Ti<sub>4</sub>P<sub>5</sub> (I4/m, #87)
functional: DFT-r2SCAN
cell volume V: 301.1 Å³
number of atoms in the cell: 18
volume per atom: 16.73 Å³

Hf<sub>5</sub>Bi<sub>4</sub> (I4/m, #87)
functional: r²SCAN+rVV10
conventional cell volume: 463.7 Å³
number of formula units Z: 2

Na<sub>2</sub>PtI<sub>6</sub> (P-31m, #162)
functional: r²SCAN+rVV10
unit cell volume: 311.2 Å³
number of atoms in the cell: 9

Nb (Im-3m)
functional: DFT (LDA)
unit-cell volume (2 atoms): 34.22 Å³

Y<sub>3</sub>Ag<sub>3</sub>PbSi<sub>2</sub> (P-6, #174)
functional: PET-MAD-S 1.6 (machine-learned potential)
cell volume V: 193.2 Å³
number of formula units Z: 1

Ti2Co3CuGa2 (P42/mcm)
functional: DFT-PBEsol
unit cell volume (16 atoms): 195.5 Å³
volume per atom: 12.22 Å³

ScBa2Cu3O7 (Pmmm)
functional: DFT-PBEsol
cell volume V (Z = 1): 164.2 Å³
volume per atom: 12.63 Å³

LaZn<sub>3</sub>O<sub>4</sub> (P-43m, #215)
functional: DFT-r2SCAN
conventional cell volume (Z = 1): 114.9 Å³

BaHo2PdO5 (P4/mbm)
functional: DFT-PBE
unit cell volume: 251.6 Å³
number of formula units Z: 2

MoBr2Cl2 (C2/m)
functional: r²SCAN+U+rVV10
cell volume V (Z = 4): 535.8 Å³

christelite (Cu<sub>2</sub>Zn<sub>3</sub>(SO<sub>4</sub>)<sub>2</sub>(OH)<sub>6</sub>·4H<sub>2</sub>O)
functional: r²SCAN+U
conventional cell volume: 357.2 Å³
number of formula units Z: 1
volume per atom: 9.160 Å³

ordered In<sub>2</sub>Se<sub>2.5</sub>S<sub>0.5</sub> (Cm, #8)
functional: r²SCAN+D3(BJ)
cell volume (20 atoms): 509.3 Å³
volume per atom: 25.46 Å³

Y<sub>2</sub>Hf<sub>2</sub>O<sub>7</sub> (yttrium hafnate) (C2/m, #12)
functional: DFT-PBE
conventional cell volume: 359.6 Å³
number of atoms in the cell: 22

Na<sub>2</sub>GeTeO<sub>6</sub> (R3, #146)
functional: DFT-PBEsol
volume of the conventional unit cell (hexagonal axes): 365.3 Å³
number of formula units Z: 3

Co<sub>20</sub>Ni<sub>3</sub>B<sub>6</sub> (Fm-3m, #225)
functional: DFT-r2SCAN
volume of the unit cell: 1116 Å³
number of atoms in the cell: 116

Mg<sub>5</sub>Ag<sub>6</sub>Pb (C2/m, #12)
functional: DFT-r2SCAN
conventional cell volume: 453.1 Å³
number of formula units Z: 2
volume per atom: 18.88 Å³

LaScNb6O12 (P-31m)
functional: r²SCANh
cell volume V: 253.2 Å³
number of atoms in the cell: 20

NdB<sub>6</sub> (neodymium hexaboride) (Pm-3m, #221)
functional: vdW-DF3-opt2
volume of the conventional unit cell (7 atoms): 69.86 Å³

Mg<sub>5</sub>CrAs<sub>4</sub> (P-3m1, #164)
functional: r²SCAN+rVV10
volume of the unit cell: 1417 Å³
number of atoms in the cell: 70

Zr<sub>4</sub>NiCu (P4/mmm, #123)
functional: DFT-PBEsol
unit cell volume (6 atoms): 109.9 Å³
volume per atom: 18.31 Å³

Pb<sub>4</sub>MgS<sub>4</sub>Se (R-3m, #166)
functional: DFT-r2SCAN
unit cell volume (hexagonal axes, 30 atoms): 760.6 Å³

NbRuPdCu (Pmmm)
functional: SCAN
unit cell volume: 56.46 Å³
number of atoms in the cell: 4

B4H4S6 (P1)
functional: r²SCAN+D4
conventional cell volume: 262.1 Å³
number of atoms in the cell: 14
volume per atom: 18.72 Å³

TbB<sub>2</sub> (terbium diboride) (P6/mmm, #191)
functional: BEEF-vdW
conventional cell volume: 36.87 Å³
number of atoms in the cell: 3

WGe<sub>2</sub> (tungsten digermanide) (I4/mmm, #139)
functional: SCAN+rVV10
unit-cell volume: 88.17 Å³
number of formula units Z: 2

C40 titanium disilicide
functional: DFT-r2SCAN
volume of the unit cell (Z = 3): 125.8 Å³

TlPd<sub>2</sub>S<sub>3</sub> (R-3m, #166)
functional: DFT-r2SCAN
unit cell volume (hexagonal axes, Z = 6): 793.1 Å³
volume per atom: 22.03 Å³

Al2AsSb (P3m1)
functional: TM
cell volume (4 atoms): 102.7 Å³

Ba<sub>3</sub>Sr<sub>3</sub>Mg<sub>3</sub>ZnHg<sub>2</sub>N<sub>3</sub> (Pmmm, #47)
functional: DFT-r2SCAN
cell volume V (15 atoms): 392.8 Å³
volume per atom: 26.19 Å³

ordered Hf<sub>0.5</sub>Ti<sub>2.5</sub>N<sub>2</sub> (C2/m, #12)
functional: DFT-r2SCAN
unit cell volume: 235.8 Å³
number of atoms in the cell: 20
volume per atom: 11.79 Å³

W3GeSi5 (Fmm2)
functional: DFT-r2SCAN
volume of the conventional unit cell: 493.2 Å³
number of atoms in the cell: 36
volume per atom: 13.70 Å³

CoGa2O4 (Imma)
functional: r²SCAN0
unit-cell volume (28 atoms): 281.1 Å³